| crystal | symmetry | system | theory | remark | result |
|---|---|---|---|---|---|
| Al₆Mg₄O₁₂Se | I-43m, no. 217 | - | r²SCAN | - | bulk modulus K 107 GPa |
| TiBiH (titanium bismuth hydride) | P4/nmm, no. 129 | - | r²SCAN+rVV10 | - | magnetic moment at the Ti site 0.08 μB |
| ordered Cd₀.₁₂₅Zn₀.₈₇₅Te | Cm, no. 8 | indium incorporated on the zinc sublattice (site 6 of 7), sublattice concentration 1/21 | HSE | - | calculated widest band gap in the vicinity of the Fermi level 1.456 eV; calculated occupied-unoccupied gap 0.000 eV |
| SrSi₇N₁₀ | Pc, no. 7 | silicon on the nitrogen site, site at 0.2 0.16 0.33, multiplicity 2, Wyckoff letter a | r²SCAN with HSE06 band edges | further charges may be stable | charge-state transition level (0/-1) referenced to the VBM 3.06 eV; charge-state transition level (0/-1) under the CBM 2.26 eV |
| CsAcO₂ (cesium actinium oxide) | R-3m, no. 166 | - | r²SCAN | - | calculated smallest direct band-gap energy E_g,dir 2.85 eV; calculated band-gap energy (incl. SOC) 2.65 eV |
| Sc₅Sn₃Si (scandium tin silicide) | P6₃/mcm, no. 193 | - | r²SCAN | - | modulus of rigidity 55.0 GPa; Young modulus 133 GPa; Poisson's ratio (μ) 0.21; ρ_calc 5.13 g/cm3; B 76.2 GPa; universal elastic anisotropy (A_U) 0.03 |
| Y₃CoO₆ (yttrium cobalt oxide) | Cmc2₁, no. 36 | - | r²SCAN | without scattering by spins | aa component of the lattice thermal conductivity tensor at 300 K (BTE with r2SCAN force constants) 3.37 W/(m·K); lattice contribution to the thermal conductivity along b at 300 K (Boltzmann transport, r2SCAN meta-GGA) 2.91 W/(m·K); κ_ph ∥ c (300 K, BTE, r2SCAN) 4.87 W/(m·K); average lattice thermal conductivity κ_L at 300 K without isotope scattering (Boltzmann transport equation, r2SCAN) 3.72 W/(m·K); phonon thermal conductivity κ_ph in the direction where it is highest, from the Boltzmann equation with r2SCAN at 300 K 4.87 W/(m·K) |
| Cs₂NiFeS₄ (cesium nickel iron sulfide) | Fddd, no. 70 | - | r²SCAN+rVV10 | - | net magnetic moment μ 0.0 Bohr magnetons per atom |
| Zr2TiC2 | P4/mbm | - | r²SCAN | - | ΔH_f -0.5 eV/atom |
| Ca₂Mn₃CuGe₄ (calcium manganese copper germanide) | P-4m2, no. 115 | - | r²SCAN | - | bulk modulus K 72 GPa |
| BaAg2Sn2 | I4/mmm | +0.75% biaxial strain in the (100) plane | TM | - | electronic DOS in a window of about ±0.2 eV centered on the Fermi energy 0.367 states/eV per atom; E_strained − E_unstrained 0.858 meV atom⁻¹; ⟨σ_∥⟩ (tension positive) 0.851 GPa |
| Sr-Zn-Al compound Sr₃ZnAl | Cmcm, no. 63 | - | r²SCAN+rVV10 | - | Zn 3d orbital occupancy per atom 10; occupied Zn 3d band centre relative to E_F -7.20 eV; Al 3p orbital occupancy per atom 3.4; occupied Al 3p band centre relative to E_F -0.93 eV |
| 3R-cuprous ferrite | - | start: r²SCAN | G₀W₀@r²SCAN | - | spin splitting of the conduction band edge (r2SCAN+G0W0) 0.00 eV; VBM spin splitting from G0W0 with an r2SCAN starting point 0.00 eV |
| VNb3C2N2 | P3m1 | - | r²SCAN | - | ρ_calc 7.441 g/cm3; average distance from each atom to its closest neighbor 2.184 angstrom; a 2.958 angstrom; unit-cell parameter c 11.24 angstrom; ⟨d⟩ from the V site to its 6 NNs 2.142 angstrom |
| C2H8ClN | C2/m | - | HSE06+BSE | - | electron–hole binding energy of the lowest direct excitonic state 1.626 eV; E_X (lowest bright state) 5.375 eV; 589 nm refractive index with excitonic contributions included 1.727 |
| GaK₆BAs₄ | C2, no. 5 | - | r²SCAN+D3(BJ) | - | harmonic mean of the directional hole effective masses 1.365 m₀ |
| C40 vanadium disilicide | P6₄22, no. 181 | silicon diffusion via vacancies, path: the easiest that leads in all three directions | r²SCAN on a learned potential's paths | - | E_m (3D) 0.82 eV |
| CdGe₂I₆ | C2/m, no. 12 | - | rVV10 | - | harmonic mean of the directional hole effective masses 1.069 m₀; arithmetic mean of the Voigt and Reuss shear moduli 9.23 GPa; Young's modulus (Voigt–Reuss–Hill average) 23.93 GPa; Poisson's ratio (Voigt–Reuss–Hill average) 0.296 |
| Hf-Ni-Ag compound Hf₂Ni₂Ag | P4/mbm, no. 127 | - | r²SCAN | - | Re(ε) at 633 nm 2.5; imaginary relative permittivity (2nk) at 633 nm 20 |
| Y-Ru-Ni-Ga compound Y₂RuNi₃Ga₄ | P-4m2, no. 115 | zinc incorporated on the gallium sublattice (site 2 of 3), sublattice concentration 1/16 | r²SCAN | - | energy of substitution 0.6 eV |
| arsenopyrite iron arsenic sulfide | - | (001) slab | r²SCAN+rVV10 | about 0.4 eV more on a face of like energy | surface electron affinity (semilocal DFT) 4.45 eV; surface semilocal IP 5.29 eV |
| C₁₈H₁₂BrNO₃ | P1, no. 1 | - | r²SCAN+rVV10 | - | C–H nearest-neighbor distance 1.08 angstrom; O–N nearest-neighbor distance 1.21 angstrom; d_NN(C–C) 1.37 angstrom; C–O nearest-neighbor distance 1.37 angstrom; C–Br nearest-neighbor distance 1.89 angstrom |
| Mg₅NiO₆ (magnesium nickel oxide) | C2/m, no. 12 | (131) slab, top layer Mg₅NiO₆, then Mg₅NiO₆ | r²SCAN+U | - | occupied surface-state energy referenced to the valence band top 0.24 eV; unoccupied surface-state position below the conduction band edge 0.79 eV; isotropic surface stress f (tensile positive) 3.5 N/m |
| MnLaSbO₆ | P312, no. 149 | - | HSE | - | calculated smallest direct band-gap energy E_g,dir 4.35 eV; calculated band-gap energy (incl. SOC) 4.26 eV |
| BaAuCdGe2 | I-4m2 | - | LDA | - | electronic DOS in a window of about ±0.2 eV centered on the Fermi energy 0.280 states/eV per atom |
| Ag7Nb(SO4)6 | R-3 | - | r²SCAN | - | Pugh ratio (K/G) 3.43; longitudinal elastic wave velocity (v_l) 3.79 km s⁻¹; transverse sound velocity 1.74 km s⁻¹; average speed of sound 1.96 km s⁻¹; characteristic Debye temperature Θ 244 K; lower limit of lattice thermal conductivity 0.71 W/(m·K) |
| Hf-Pd-Ag-Al compound HfPdAgAl | F-43m, no. 216 | pressure: 20 GPa | GGA-PBEsol | - | min. optical phonon freq. at Γ (imag. as negative) 132.9 cm^-1 |
| LaYRu₂Si₄ (lanthanum yttrium ruthenium silicide) | Pm, no. 6 | - | r²SCAN | - | Re(ε) at 633 nm 7.3; imaginary relative permittivity (2nk) at 633 nm 14 |
| Sc₃MgN (scandium magnesium nitride) | Pm-3m, no. 221 | - | r²SCAN | - | ΔH_f -0.9 eV/atom |
| junction between InP and MgS₀.₅Se₀.₁₈₇₅Te₀.₃₁₂₅, strained to InP (110) | - | - | HSE06 + spin-orbit coupling | - | valence band offset of InP with respect to MgS₀.₅Se₀.₁₈₇₅Te₀.₃₁₂₅ 0.823 eV; calculated band gap of InP 1.38 eV; calculated band gap of MgS₀.₅Se₀.₁₈₇₅Te₀.₃₁₂₅ 3.06 eV |
| SrCaS2 | R-3m | - | GGA-PBEsol | - | average volume per atom 25 A^3/atom |
| V-Mn-Ru compound V₂MnRu | P4/mmm, no. 123 | - | r²SCAN | - | elastic constant C11 267 GPa; elastic constant C12 62.5 GPa; elastic constant C13 75.9 GPa; elastic constant C33 233 GPa; elastic constant C44 105 GPa; elastic constant C66 97.1 GPa |